Simulation summary

Within HSE06, Cu on Sc's site in delafossite CuScO2 (space group R-3m) (remark: further charges may be stable) is found to have a (-/2-) double acceptor level above the valence band of 2.26 eV and a (-/2-) double acceptor level below the conduction band of 1.34 eV.
Within r²SCAN+rVV10, Tl2GeO3 (space group Cmc21) (at 300 K) is found to have a 50% thermal conductivity accumulation frequency at 100 nm grain size of 33 cm^-1 and a 90% thermal conductivity accumulation frequency at 100 nm grain size of 276 cm^-1.
Pd8CuGe2 (space group Immm) was studied in r²SCAN, where its ε2 at 0.5 eV excluding the intraband (Drude) term equals 94, its ε2 at 0.75 eV excluding the intraband (Drude) term equals 54, its ε2 at 1 eV excluding the intraband (Drude) term equals 39, its ε2 at 1.25 eV excluding the intraband (Drude) term equals 34, its ε2 at 1.5 eV excluding the intraband (Drude) term equals 30 and its ε2 at 2 eV excluding the intraband (Drude) term equals 19.
Within r²SCAN+rVV10, CdSe(100) (F-43m) on a ScN(100) (Fm-3m) substrate is found to have a work per unit area to separate the interface into two free surfaces of 0.79 J/m^2, a smallest cross-interface atomic separation of 2.29 Å and an interfacial dipole of 0.99 eV.
SrCa2Zn (space group P4mm) was studied in r²SCAN, where its Sr-site Vzz equals -1.44 ×10²¹ V/m², its asymmetry parameter of the electric field gradient at Sr equals 0.00, its abs(CQ) for Sr equals 10.6 MHz, its highest nuclear quadrupole resonance frequency of strontium equals 1.77 MHz and its Zn-site Vzz equals 0.02 ×10²¹ V/m².
Within PBEsol+D3, a nanosheet of InBr3 (space group C2/m) (3 layers) is found to have an energy of cleavage of 0.3 J/m^2.
Mg2Ag2Au3 (space group C2/m) was studied in r²SCAN, where its Ag 4d partial density of states at the Fermi level per eV per Ag atom equals 0.035 and its Au 5d partial density of states at the Fermi level per eV per Au atom equals 0.051.
Within r²SCAN, HfZrCoIr (space group F-43m) is found to have a nearest-neighbour bond length d(Hf–Co) of 2.81 Å, a nearest-neighbour bond length d(Hf–Ir) of 2.81 Å and a nearest-neighbour bond length d(Zr–Co) of 2.81 Å.